HSE06 hybrid DFT gives KNa2BiCl6 (R3, rhombohedral) a calculated band gap of 5.09 eV.
r2SCAN meta-GGA predicts that N on O's site next to a vacancy of Al in theta-Al2O3 (C2/m) (remark: N_O–v_Al(-3) may not be converged; N_O–v_Al(-4) may not be converged; N_O–v_Al can rearrange into a lower defect) has a transition level ε(3-/4-) measured from the VBM of 3.19 eV.
r2SCAN meta-GGA predicts that Eu6UO12 (R-3, rhombohedral) has a net magnetic moment μ of 1.89 Bohr magnetons per atom.
HSE06 hybrid DFT predicts that Ge on Ca's site in CaGe2O5 (P-1) (remark: further charges may be stable) has a transition level ε(2+/0) measured from the VBM of 1.94 eV and a transition level ε(2+/0) measured down from the CBM of 2.68 eV.
HSE06 hybrid DFT gives CsNa2TlF6 (R3) a calculated smallest direct gap of 5.38 eV, a calculated E_gap with SO coupling of 5.28 eV and a calculated direct gap Eg,dir with spin-orbit coupling included of 5.35 eV.
r2SCAN meta-GGA predicts that Ba2Cu2ZrS5 (C2/m, monoclinic) has an rms displacement u_rms of Ba along [100] at T = 298 K of 0.105 angstrom, a u_rms(Ba) along b at 298 K of 0.088 angstrom, an rms displacement of Ba along c at 298 K of 0.128 angstrom, an rms displacement u_rms of Cu along [100] at T = 298 K of 0.108 angstrom, a u_rms(Cu) along b at 298 K of 0.124 angstrom and an rms displacement of Cu along c at 298 K of 0.104 angstrom.
DFT (PBEsol) predicts that FeCo2Cd (P4/mmm, tetragonal) has a V/N of 12.7 Å^3/atom.
r2SCAN meta-GGA gives LaMgZn (P-6m2, hexagonal) a real part of the relative permittivity at 633 nm of -11 and an optical dielectric constant (imaginary part, 633 nm) of 18.
DFT-LDA predicts that CaSn2Se3 (Immm, orthorhombic) (sheared by +1.5% between the [001] and [010] axes) has a total energy per atom referenced to zero strain of 0.350 meV per atom and a shearing stress of 0.291 GPa.
r2SCAN meta-GGA gives Cr2Mn5N2 (C2/m) an E_f of -0.31 eV/atom.
r²SCAN+D3(BJ) gives Ga2S2BrI (Pmm2, orthorhombic) a calculated density of 4.546 g/cm^3, a nearest-neighbor distance averaged over all atoms of 2.496 angstrom, a lattice parameter a of 3.623 angstrom, a cell length b of 4.981 angstrom, a unit cell dimension c of 8.305 angstrom and a mean Ga-site bond distance (CN = 6) of 2.525 angstrom.
r2SCAN meta-GGA predicts that barium aluminum pentafluoride (P212121, orthorhombic) has a Fröhlich coupling constant α for electrons of 4.40, an electron polaron binding energy of 200 meV, a polaron effective mass m*p (electron) of 1.5 m0, a Fröhlich polaron coupling constant for holes of 21.2 and an average LO phonon energy of 43 meV.